With PBEsol+DMFT, we obtain for Pd6NiBi [#123] (+2% uniaxial strain along [001], other dimensions held) a Sommerfeld parameter γ of 28.064 mJ/(mol K²). With PBEsol+DMFT, we obtain for Rh3Ir [#139] a Sommerfeld parameter γ of 12.396 mJ/(mol K²). Calculations on L12 Pd3Sn [Pm-3m] with PBEsol+DMFT yield a Sommerfeld parameter γ of 1.560 mJ/(mol K²). Calculations on a (110)-cut slab of TaCuZn2 (about 8 Å thick, with Co for the outermost Cu) with PBEsol+DMFT yield a Sommerfeld parameter γ of 23.820 mJ/(mol K²). With PBEsol+DMFT, we obtain for BaMnN3 [Cmcm] a Sommerfeld parameter γ of 4.590 mJ/(mol K²). Calculations on W2MoSi [#40] with PBEsol+DMFT yield a Sommerfeld parameter γ of 4.360 mJ/(mol K²). With PBEsol+DMFT, we obtain for HfTiGe [#129] a Sommerfeld parameter γ of 6.840 mJ/(mol K²). With PBEsol+DMFT, we obtain for MnIr3 [#194] (remark: not the ground state) a Sommerfeld parameter γ of 20.480 mJ/(mol K²).